Calculated properties

r²SCAN run on bcc rubidium finished: rms electron speed at E_F = 0.79 ×10⁶ m/s, logarithmic average phonon frequency ω_log = 3.7 meV, Allen–Dynes root-mean-square phonon frequency ω_2 = 4.4 meV, λ⟨ω²⟩ = 1.9 meV², phonon energy at which the cumulative electron-phonon coupling λ(ω) reaches half its total = 4.5 meV, high-energy cut-off of the phonon spectrum = 6 meV
r²SCAN run on In3Pd2Ba in #63 finished: rms electron speed at E_F = 0.47 ×10⁶ m/s, logarithmic average phonon frequency ω_log = 8.7 meV, Allen–Dynes root-mean-square phonon frequency ω_2 = 11 meV, λ⟨ω²⟩ = 59 meV², phonon energy at which the cumulative electron-phonon coupling λ(ω) reaches half its total = 9.1 meV, high-energy cut-off of the phonon spectrum = 26 meV
PBEsol with spin–orbit coupling run on NiAs-type scandium monotelluride finished: rms electron speed at E_F = 0.35 ×10⁶ m/s, logarithmic average phonon frequency ω_log = 13 meV, Allen–Dynes root-mean-square phonon frequency ω_2 = 17 meV, λ⟨ω²⟩ = 110 meV², phonon energy at which the cumulative electron-phonon coupling λ(ω) reaches half its total = 13 meV, high-energy cut-off of the phonon spectrum = 29 meV
r²SCAN run on InPtLu in #189 finished: rms electron speed at E_F = 0.45 ×10⁶ m/s, logarithmic average phonon frequency ω_log = 9.7 meV, Allen–Dynes root-mean-square phonon frequency ω_2 = 12 meV, λ⟨ω²⟩ = 68 meV², phonon energy at which the cumulative electron-phonon coupling λ(ω) reaches half its total = 10 meV, high-energy cut-off of the phonon spectrum = 24 meV
PBEsol with spin–orbit coupling run on NiAs-type platinum monobismuthide finished: rms electron speed at E_F = 0.86 ×10⁶ m/s, logarithmic average phonon frequency ω_log = 7.9 meV, Allen–Dynes root-mean-square phonon frequency ω_2 = 9.3 meV, λ⟨ω²⟩ = 45 meV², phonon energy at which the cumulative electron-phonon coupling λ(ω) reaches half its total = 7.5 meV, high-energy cut-off of the phonon spectrum = 22 meV